DFT results

## a-Sc2O3 gate dielectric on SiGe
r2SCAN with hybrid band edges results
remark: a learned potential made the glass; this method failed its lab check
conduction band lineup (Sc2O3 measured from SiGe): 1.944 eV
valence band lineup (SiGe measured from Sc2O3): 2.953 eV

## TiV4Mo (No. 11)
r2SCAN results
electron occupation of the 3d subshell per titanium atom: 3.0
occupied Ti 3d band centre relative to EF: -1.57 eV
electron occupation of the 3d subshell per vanadium atom: 3.9
occupied V 3d band centre relative to EF: -1.59 eV
electron occupation of the 4d subshell per molybdenum atom: 5.5
occupied Mo 4d band centre relative to EF: -2.15 eV

## SrAu2SnSe4 (No. 23), selenium-site vacancy, in the growth that favours it most
r2SCAN+rVV10 with HSE06 band edges results
remark: further charges may be stable
defect formation energy at mid-gap: 1.12 eV

## monoclinic ZrO2 (P21/c), C on O's site next to interstitial F
PBE0 results
remark: C_O–F_i(+3) can rearrange into a lower defect; C_O–F_i can rearrange into a lower defect; the host may rearrange around C_O(+4); F_i can rearrange into a lower defect
Eb for C_O[4+] + F_i[-] -> (C_O-F_i)[3+] (positive means attraction): 2.41 eV

## I4_1/amd BaCu2O2(001) covered by Pmc2_1 InGaN2(100) [wurtzite (11-20)], lattice match 2
r2SCAN+rVV10 results
separation work: 2.53 J/m2
minimum interfacial distance: 1.85 Å
interface dipole barrier: 1.76 eV

## TaNi6Zn (P-6m2)
r2SCAN results
electric field gradient Vzz at Ta: -2.60 ×10²¹ V/m²
EFG asymmetry (Ta): 0.00
unsigned quadrupole coupling constant (QCC) of Ta: 199 MHz
highest-frequency Ta NQR line: 42.6 MHz
electric field gradient Vzz at Zn: -0.17 ×10²¹ V/m²
EFG asymmetry (Zn): 0.00

## Cu6PaO8Cl (Fm-3m)
r2SCAN results
net magnetization: 0.0 Bohr magnetons per atom

## Cu2BeSiTe4 (I-42m)
r2SCAN+rVV10 results
electron occupation of the 3d subshell per copper atom: 9.8
VBM-referenced center of mass of the occupied Cu 3d partial DOS: -2.65 eV
electron occupation of the 3p subshell per silicon atom: 2.5
electron occupation of the 5s subshell per tellurium atom: 1.7
VBM-referenced center of mass of the occupied Te 5s partial DOS: -12.16 eV
electron occupation of the 5p subshell per tellurium atom: 4.4

## Ta6Co16Si7 G phase
r2SCAN results
density of states at the Fermi energy including spin-orbit interaction: 0.69 per eV per atom
atomisation energy per atom including spin-orbit effects: 5.72 eV/atom

## Ti2NbSi2 (No. 127), -3% uniaxial strain along [110]
HSE06 results
volume per atom: 15 Å^3/atom

## C2H4K2N8O2 (P21/c)
r2SCAN+rVV10 results
mean atoms-in-molecules (AIM) basin volume for K: 19.5 Å³
mean atoms-in-molecules (AIM) basin volume for C: 6.6 Å³
mean atoms-in-molecules (AIM) basin volume for O: 19.3 Å³
mean atoms-in-molecules (AIM) basin volume for N: 13.3 Å³
mean atoms-in-molecules (AIM) basin volume for H: 1.8 Å³

## Sc4IrAu3 (P4/mmm)
r2SCAN results
plasma frequency: 5.56 eV
rms electron group velocity at EF: 5.83 ×10⁵ m/s
ρ0 × λ: 9.86 ×10⁻¹⁶ Ω m²
smallest intraband plasma frequency: 5.47 eV
maximum Drude plasma frequency: 5.61 eV
best-axis ρλ: 9.43 ×10⁻¹⁶ Ω m²

## Fd-3m Ge(100) covered by Fm-3m MgO(100)
r2SCAN+rVV10 results
minimum distance across the interface: 3.11 Å
interface dipole potential step: -0.23 eV

## amorphous Ca70La30
r2SCAN results
remark: a learned potential made the glass; some cells are partly ordered
harmonic phonon specific heat at 500 K: 0.355 J/g·K
harmonic phonon specific heat at 600 K: 0.356 J/g·K

## LaPdGe3 (No. 107)
r2SCAN results
heat of formation: -0.7 eV/atom

## KMgAsO4 (No. 82)
r2SCAN results
effective mass of electrons: 0.51 m₀

## fangite (Tl3AsS4), on the r2SCAN+rVV10 structure
G₀W₀@r2SCAN, plus r2SCAN's shift by spin-orbit coupling results
computed band gap Eg: 2.5 eV
measured: band gap 1.8 eV

## MoFeP (No. 189)
r2SCAN results
4d-projected local density of states at the Fermi level per eV per molybdenum atom: 1.10
3d-projected local density of states at the Fermi level per eV per iron atom: 0.91
3p-projected local density of states at the Fermi level per eV per phosphorus atom: 0.069

## WV2O6 (P42/mnm), (001) surface, 8.6 Å film
PBEsol+DMFT results
largest lasting magnetic moment of any d shell in the paramagnetic regime: 1.869 μB
largest instantaneous d-shell moment m_inst: 2.151 μB

## ZnHf2In3 (No. 10)
HSE06 results
density of states within about 0.4 eV of the Fermi energy: 0.313 states/eV per atom

## Rh(111) on La2O3(0001) (A-type sesquioxide structure)
r2SCAN+rVV10 results
remark: this method failed a lab check: a work of adhesion's change between two substrates
ideal work of separation (W_sep): 1.36 J/m2
work of adhesion (capped at twice the metal surface energy): 1.36 J/m2
wetting angle θ: 119 degrees

## ordered Ga1.5Al0.5O3 (No. 2), aluminum-site vacancy
r2SCAN with HSE06 band edges results
(3-/2-) triple acceptor level above the valence band: 2.66 eV
(3-/2-) triple acceptor level below the conduction band: 1.97 eV

## CaMg2WN4 (No. 31)
r2SCAN results
r.m.s. amplitude of vibration of tungsten parallel to the a axis at 298 K: 0.056 Å
√⟨u_b²⟩ of W at 298 K: 0.060 Å
root-mean-square displacement of tungsten along the c axis at 298 K: 0.063 Å
r.m.s. amplitude of vibration of nitrogen parallel to the a axis at 298 K: 0.077 Å
√⟨u_b²⟩ of N at 298 K: 0.081 Å
root-mean-square displacement of nitrogen along the c axis at 298 K: 0.086 Å

## Li2BiPuO6 (R-3)
r2SCAN+U results
heat of formation: -2.1 eV/atom

## R-3m RbSmSe2(11-20) covered by I4/m Ta4N5(100)
r2SCAN+rVV10 with HSE06 band edges results
remark: this method failed a lab check: a barrier's change between two metals on one substrate; 4f levels left out
Schottky barrier height for electrons: 0.261 eV
Schottky barrier height for holes: 2.25 eV

## SrMn2CrF8 (No. 65)
r2SCAN+U results
electric field gradient Vzz at Sr: -7.19 ×10²¹ V/m²
EFG asymmetry (Sr): 0.99
unsigned quadrupole coupling constant (QCC) of Sr: 53.0 MHz
highest-frequency Sr NQR line: 8.10 MHz
electric field gradient Vzz at Mn: 2.54 ×10²¹ V/m²
EFG asymmetry (Mn): 0.95

## CaLaCuAl7 (No. 99)
r2SCAN results
plasma frequency: 3.21 eV
rms electron group velocity at EF: 5.45 ×10⁵ m/s
ρ0 × λ: 29.6 ×10⁻¹⁶ Ω m²
smallest intraband plasma frequency: 1.85 eV
maximum Drude plasma frequency: 3.71 eV
best-axis ρλ: 23.1 ×10⁻¹⁶ Ω m²

## Rb2AgVSe4 (No. 70)
r2SCAN+rVV10 results
heat of formation: -1.0 eV/atom

## V6O11 (No. 2)
r2SCAN+U results
density-of-states mass of conduction electrons: 5.6 m₀
300 K effective density of conduction-band states NC: 3.3e+20 per cm³
CB1–CB2 separation within the CBM spin channel: 0.00 eV
energy distance to the bottom of the conduction band of opposite spin: 0.81 eV
hole mass: 5.4 m₀
mdh*: 5.0 m₀

## BaSiTe3 (No. 2)
r2SCAN + spin-orbit coupling results
remark: The undoped crystal's own electrons and holes change the coefficient by 10 μV/K or more up to 10¹⁸ per cm³ at 900 K, and the second set's often at heavier doping and lower temperature too. Those values hang on the gap, and on giving electrons and holes the same relaxation time. r2SCAN usually makes a gap too narrow. HSE06 gives these bands a gap of 1.43 eV
Seebeck coefficient S of the undoped material in its most conductive direction at 600 K: 233 uV/K
Seebeck coefficient S of the undoped material in its most conductive direction at 900 K: 65 uV/K
undoped Seebeck coefficient along the second-best conducting direction at 600 K: 100 uV/K
undoped Seebeck coefficient along the second-best conducting direction at 900 K: -48 uV/K
intrinsic thermopower along the third most conductive direction at 600 K: -589 uV/K
intrinsic thermopower along the third most conductive direction at 900 K: -392 uV/K

## La2Mg6Ge3 (P-62m)
r2SCAN results
absorptive part of the interband relative permittivity at 3 eV: 19
absorptive part of the interband relative permittivity at 5 eV: 5.2

## NaSbF4 (No. 14)
r2SCAN+rVV10 shifted to the HSE06 gap results
zero-frequency electronic refractive index: 1.60
ion-clamped dielectric constant: 2.56
optical constant n at 589 nm: 1.63
long-wavelength birefringence: 0.070
birefringence at a wavelength of 589 nm: 0.080
Abbe number: 36